Computed values

* ordered Mg₀.₅Cd₀.₅SnAs₂ (I4̄): r²SCAN+rVV10 principal EFG component Vzz at the As site -18.3 ×10²¹ V/m², As quadrupolar asymmetry parameter ηQ 0.66, modulus of the arsenic nuclear quadrupole coupling e²Qq/h 138 MHz, highest ν_NQR(As) 73.7 MHz
* TaV₃Ga₂ (C2/m): r2SCAN meta-GGA principal EFG component Vzz at the Ta site 24.0 ×10²¹ V/m², Ta quadrupolar asymmetry parameter ηQ 0.69, modulus of the tantalum nuclear quadrupole coupling e²Qq/h 1839 MHz, highest ν_NQR(Ta) 374 MHz
* Pt₂ZnAl₂ (P4/mbm): r2SCAN meta-GGA principal EFG component Vzz at the Zn site 10.2 ×10²¹ V/m², Zn quadrupolar asymmetry parameter ηQ 0.00, modulus of the zinc nuclear quadrupole coupling e²Qq/h 30.1 MHz, highest ν_NQR(Zn) 9.04 MHz, principal EFG component Vzz at the Al site 2.30 ×10²¹ V/m², Al quadrupolar asymmetry parameter ηQ 0.71
* ordered Ba₂Sn₀.₅Ge₀.₅ (C2/c): r2SCAN meta-GGA principal EFG component Vzz at the Sn site 14.6 ×10²¹ V/m², Sn quadrupolar asymmetry parameter ηQ 0.30, principal EFG component Vzz at the Ge site 13.6 ×10²¹ V/m², Ge quadrupolar asymmetry parameter ηQ 0.11, modulus of the germanium nuclear quadrupole coupling e²Qq/h 64.7 MHz, highest ν_NQR(Ge) 10.8 MHz